First-principles data

ZnCoSi (P21/m, monoclinic)
functional: SevenNet-0 (machine-learned potential)
unit-cell volume: 81.49 Å³
number of formula units Z: 2

PdPt3Hf4 (Pm, monoclinic)
functional: DFT-PBEsol
unit-cell volume (8 atoms): 146.1 Å³

CrMo3 (Immm, orthorhombic)
functional: SevenNet-0 (machine-learned potential)
unit-cell volume (8 atoms): 119.5 Å³

WFe2CoP2 (Pmn21)
functional: DFT-r2SCAN
unit-cell volume: 139.9 Å³
number of formula units Z: 2
volume per atom: 11.66 Å³

PbSnSi8Ge8C2 (P1, triclinic)
functional: PET-OMat-S (machine-learned potential)
unit-cell volume (20 atoms): 411.9 Å³

Mn5Sr5O13 (P4/m, tetragonal)
functional: r2SCAN+U
unit-cell volume (23 atoms): 283.4 Å³
volume per atom: 12.32 Å³

ZrY6O12 (R-3, rhombohedral)
functional: DFT-r2SCAN
unit-cell volume (hexagonal axes, Z = 3): 786.0 Å³

CuAg (P6/mmm)
functional: DFT-HSE06
unit-cell volume: 103.3 Å³
number of atoms in the cell: 6
volume per atom: 17.21 Å³

Bi2AuZr6 (P-62m, hexagonal)
functional: SevenNet-0 (machine-learned potential)
unit-cell volume (9 atoms): 211.0 Å³
volume per atom: 23.45 Å³

InSbSe3 (Cmc21, orthorhombic)
functional: r2SCAN+rVV10
unit-cell volume (20 atoms): 579.8 Å³

SrInAs (P3m1)
functional: DFT-PBE
unit-cell volume (3 atoms): 93.14 Å³
volume per atom: 31.05 Å³

Cr (Im-3m)
functional: DFT-r2SCAN
unit-cell volume: 26.02 Å³
number of atoms in the cell: 2